## monoclinic Rh$_2$SiSn (P2$_1$/c)
DFT-r2SCAN results
states at Fermi level with spin-orbit coupling: 0.40 per eV per atom

## triclinic C$_{30}$H$_{30}$N$_2$O$_{16}$Y$_2$ (P$\bar{1}$)
r2SCAN+rVV10 results
energy above hull: 147 meV/atom
cohesive energy: 5.23 eV/atom
density: 1.82 g/cm³

## CaSc4Au5 (P4/mmm)
DFT-r2SCAN results
wavelength (dip in reflectance): 480 nm
reflectance (dip in reflectance): 28 %

## monoclinic Al$_9$Ca$_4$Mn$_3$Y$_2$ (C2/m), (20$\bar{1}$) surface plane
DFT-r2SCAN results
surface energy: 1.19 J/m2

## monoclinic N$_{10}$RaSi$_7$ (Pc)
DFT-r2SCAN results
energy above hull: 0.0 meV/atom
cohesive energy: 5.89 eV/atom
density: 4.35 g/cm³
formation energy with spin-orbit coupling: -1.335 eV/atom

## rhombohedral AsGa$_5$P$_2$Sb$_2$ (R3m)
DFT-r2SCAN results
formation energy: -0.32 eV/atom

## tetragonal AlPd$_6$Ti (P4/mmm)
DFT-r2SCAN results
reflectance (450 nm): 62 %
reflectance (550 nm): 69 %
reflectance (633 nm): 64 %
reflectance (650 nm): 63 %

## a-HfO$_2$–W$_3$Al interface
r2SCAN with HSE06 band edges results
remark: a learned potential made the glass; doubtful
hole barrier: 4.213 eV

## orthorhombic BaCuLaS$_3$ (Pnma), without spin polarization
DFT-r2SCAN results
volume: 23.8 Å³/atom

## monoclinic AuBaZn (C2/m)
DFT-r2SCAN results
resistivity times mean free path along worst axis: 31.9 ×10⁻¹⁶ Ω m²

## monoclinic CrGa$_2$InSe$_6$ (C2/c)
DFT-r2SCAN results
electrons per atom (filled shells, In 5s): 1.0
band centre from the valence band top (filled shells, In 5s): -6.21 eV
electrons per atom (filled shells, In 5p): 1.6
electrons per atom (filled shells, Ga 4s): 1.0
band centre from the valence band top (filled shells, Ga 4s): -7.57 eV
electrons per atom (filled shells, Ga 4p): 1.7

## Lu2CoCuO6 (R-3), on the lattice of La2CoCuO6
DFT-r2SCAN results
remark: doubtful
net magnetic moment: 0.20 μB/atom